First-principles data

## HfSHBr [R3m, rhombohedral]
r2SCAN+D3(BJ) results
unit cell volume (hexagonal axes, 12 atoms): 212.0 Å³
volume per atom: 17.66 Å³

## AlGaAs2O8 [P-31m, trigonal]
r2SCAN+rVV10 results
unit cell volume: 329.8 Å³
number of formula units Z: 3

## Sc-Pt-Cu-Ga compound ScPtCuGa [F-43m, cubic]
LDA results
unit cell volume (Z = 4): 234.4 Å³
volume per atom: 14.65 Å³

## zinc platinum antimonide ZnPtSb [F-43m, cubic]
HSE06 results
unit cell volume (12 atoms): 237.4 Å³
volume per atom: 19.78 Å³

## CoGa5B6O18 [P-3, trigonal]
r²SCAN results
unit cell volume (Z = 1): 253.5 Å³
volume per atom: 8.450 Å³

## Ni7PtGe2Si6 [Pm, monoclinic]
MACE-MPA-0 (machine-learned potential) results
unit cell volume (Z = 1): 206.6 Å³

## anti-Ruddlesden–Popper Ca4As2O [I4/mmm, tetragonal]
MACE-MPA-0 (machine-learned potential) results
unit cell volume (14 atoms): 325.8 Å³

## B-type Dy2O3
r²SCAN results
unit cell volume: 411.0 Å³
number of formula units Z: 6

## sodium bismuth fluoride NaBiF4 [P4/mmm, tetragonal]
HSE06 results
unit cell volume (Z = 1): 86.49 Å³

## gadolinium zirconium oxide GdZrO4 [P-1, triclinic]
r²SCAN results
unit cell volume: 444.6 Å³
number of atoms in the cell: 36
volume per atom: 12.35 Å³

## beryllium zinc selenide BeZn3Se4 [P-43m, cubic]
r²SCAN results
unit cell volume (8 atoms): 170.0 Å³

## Ge2Sb2S5 [P-3m1, trigonal]
rev-vdW-DF2 results
unit cell volume (Z = 1): 201.2 Å³

## ordered PbS0.25Se0.75 [Pmm2, orthorhombic]
LDA results
remark: doubtful
unit cell volume: 211.3 Å³
number of atoms in the cell: 8
volume per atom: 26.41 Å³

## Li3Cd2SbO6 [C2/m]
r²SCAN results
unit cell volume (Z = 2): 268.8 Å³

## Y-Ta-Os compound YTa2Os3 [P4/mmm, tetragonal]
r²SCAN results
unit cell volume: 104.9 Å³
number of atoms in the cell: 6

## cadmium tin selenide CdSn3Se4 [R-3m, rhombohedral]
r²SCAN results
unit cell volume (hexagonal axes): 1260 Å³
number of atoms in the cell: 48

## La2ScCr [Pmm2]
MACE-MPA-0 (machine-learned potential) results
unit cell volume (Z = 1): 113.6 Å³

## Mg3CdTa2Pd18 [I4mm]
MACE-MPA-0 (machine-learned potential) results
unit cell volume: 762.1 Å³
number of atoms in the cell: 48

## SnGe3S6SeTe [R3m]
PBEsol results
unit cell volume (hexagonal axes): 766.2 Å³
number of formula units Z: 3

## Ru-Mn-Al compound RuMn2Al3 [P4/mmm, tetragonal]
optPBE-vdW results
unit cell volume: 79.77 Å³
number of atoms in the cell: 6
volume per atom: 13.29 Å³

## Li-Al compound Li2Al [Cmcm, orthorhombic]
MACE-MPA-0 (machine-learned potential) results
unit cell volume: 198.5 Å³
number of formula units Z: 4
volume per atom: 16.54 Å³

## KMg2Zn2AsO3 [Amm2]
SevenNet-0 (machine-learned potential) results
unit cell volume: 325.4 Å³
number of formula units Z: 2

## PtRu3 [Pm-3m]
HSE06 results
unit cell volume (Z = 1): 54.58 Å³
volume per atom: 13.64 Å³

## In3B5C [Amm2]
RPBE results
unit cell volume (Z = 2): 242.0 Å³

## Sr-Zn compound SrZn2 [Fd-3m, cubic]
PBEsol results
unit cell volume (Z = 8): 518.2 Å³

## CsK3H4O4 [P1]
r²SCAN results
unit cell volume: 181.6 Å³
number of formula units Z: 1

## copper nitride Cu3N [Pm-3m, cubic]
r²SCAN results
unit cell volume (Z = 1): 54.32 Å³

## W [Im-3m]
r²SCAN results
unit cell volume (2 atoms): 31.94 Å³

## Mg-Au compound MgAu2 [I4/mmm, tetragonal]
r²SCAN results
unit cell volume: 105.5 Å³
number of formula units Z: 2

## cobalt scandium telluride CoSc6Te5 [C2/m, monoclinic]
r2SCAN+rVV10 results
unit cell volume (24 atoms): 590.2 Å³

## Co2Y5C8Cl2 [Pm, monoclinic]
PBE results
unit cell volume (Z = 1): 279.1 Å³

## tantalum sulfide Ta4S [P4/nmm, tetragonal]
optB88-vdW results
unit cell volume (Z = 2): 177.3 Å³